When Nd2CuO4 (Cmce) is calculated with r2SCAN (remark: 4f moments left out), the net magnetisation per formula unit is 0.00 μ_B.

When Hg2CdTe2Se (Cmc21) is calculated with HSE06+D3, the net magnetisation per formula unit is 0.00 μ_B.

When spinel HgIn2S4 is calculated with r2SCAN+rVV10, the total magnetic moment is 0.00 μB per formula unit.

We ran r2SCAN+U+rVV10 on alpha-VTeO4 and found that its total spin moment is 1.00 μB per formula unit.

When triclinic Na6PdF12 (P-1, no. 2) is calculated with r2SCAN, the total magnetic moment is 0.00 μB per formula unit.

We ran rSCAN on rhombohedral CrFe3O6 (R3, no. 146) (remark: other calculations of this phase find no net moment) and found that its total magnetic moment is 2.0 μB per formula unit.

When hexagonal Lu3Co11B4 (P6/mmm, no. 191) is calculated with r2SCAN (remark: the magnetic order is undecided), the total magnetic moment is 10.60 μB/formula unit.

When monoclinic HfVSe2Te2 (Cm, no. 8) is calculated with r2SCAN+rVV10 (remark: another spin order may be lower), the magnetic moment per formula unit is 1.33 μB.

We ran r2SCAN on hexagonal Ti10Al3Ge3 (P-62m, no. 189) and found that its total magnetic moment is 0.00 μB per formula unit.

We ran r2SCAN on hexagonal AuScO2 (P6_3/mmc, no. 194) and found that its total magnetic moment is 0.00 μB/formula unit.

When monoclinic BaGdS2 (C2/m, no. 12) is calculated with PBEsol (remark: another spin order may be lower), the total magnetic moment is 6.88 μB/formula unit.

When tetragonal Cr2PdCu (P4/mmm, no. 123) is calculated with PBEsol, the magnetic moment is 0.00 μB/formula unit.